Simulation summary

## Pb₄SnSe₂Te₃ (space group R3m, no. 160), -4.5% biaxial strain parallel to (0001), zero out-of-plane strain
HSE06 results
strain energy per atom: 45.66 meV/atom
direction-averaged in-plane stress σip (positive for tension): -5.576 GPa

## BaYb₂CuO₅ (space group Pnma, no. 62)
r2SCAN+U results
maximum local spin magnetic moment μ_spin within a sphere: 0.92 μB

## SiO glass (atomic ratio Si:O = 33.3:66.7), C_O defect, site average
HSE06 results
remark: this method missed its lab check; a learned potential made the glass; HSE06 spreads holes too much in silica; often inside a band
vertical defect level above Ev, charge state +1 to +2: -0.72 eV
+1 → +2 charge transition level below the conduction band bottom, atoms fixed in the relaxed structure of charge state +1: 8.21 eV
vertical defect level above Ev, charge state -1 to -2: 8.00 eV
-1 → -2 charge transition level below the conduction band bottom, atoms fixed in the relaxed structure of charge state -1: -0.51 eV

## interface of Ga₀.₇₅Al₀.₂₅Sb with AlSb₀.₆₈₇₅As₀.₃₁₂₅ on a (001) GaSb substrate
HSE06 + SOC results
CBM of AlSb0.6875As0.3125 relative to Ga0.75Al0.25Sb: 0.061 eV
VBM of Ga0.75Al0.25Sb relative to AlSb0.6875As0.3125: 0.427 eV
calculated bandgap of Ga0.75Al0.25Sb: 0.880 eV
calculated bandgap of AlSb0.6875As0.3125: 1.368 eV